Calculated properties

DFT (r2SCAN) run on Ba2NbVO6 (I4/mmm) (remark: only rough, in a semimetal) finished: Ep,mid/Ep,max of the three principal plasma energies = 0.97
DFT (r2SCAN) run on hexagonal tungsten carbide (No. 187) finished: Ep,mid/Ep,max of the three principal plasma energies = 1, solar absorptance of a flat surface = 57 %, luminous transmittance in daylight (200 nm film) = 0.00 %, −Re(ε)/Im(ε) at a wavelength of 555 nm = 0.00, reflectance R at λ = 555 nm = 44 %, reflectance contrast between polarisations at 555 nm = 4 points
DFT (r2SCAN) run on Sc2Ni6C (No. 123) finished: Ep,mid/Ep,max of the three principal plasma energies = 1, solar absorptance of a flat surface = 44 %, luminous transmittance in daylight (10 nm film) = 24 %, −Re(ε)/Im(ε) at a wavelength of 633 nm = 0.21, reflectance R at λ = 633 nm = 59 %, reflectance contrast between polarisations at 633 nm = 18 points
DFT (r2SCAN) run on Fe5Co6Al (No. 164) finished: Ep,mid/Ep,max of the three principal plasma energies = 1, solar absorptance of a flat surface = 39 %, luminous transmittance in daylight (200 nm film) = 0.00 %, −Re(ε)/Im(ε) at a wavelength of 555 nm = 0.01, reflectance R at λ = 555 nm = 54 %, reflectance contrast between polarisations at 555 nm = 1 points
DFT (r2SCAN) run on Pd2Ag2Zn (I4/mmm) finished: Ep,mid/Ep,max of the three principal plasma energies = 0.98, solar absorptance of a flat surface = 31 %, luminous transmittance in daylight (10 nm film) = 32 %, −Re(ε)/Im(ε) at a wavelength of 633 nm = 0.48, reflectance R at λ = 633 nm = 60 %, reflectance contrast between polarisations at 633 nm = 5 points
DFT (r2SCAN) run on Al2WN3 (No. 139) finished: Ep,mid/Ep,max of the three principal plasma energies = 0.90, solar absorptance of a flat surface = 43 %, luminous transmittance in daylight (200 nm film) = 0.00 %, −Re(ε)/Im(ε) at a wavelength of 555 nm = 1.33, reflectance R at λ = 555 nm = 62 %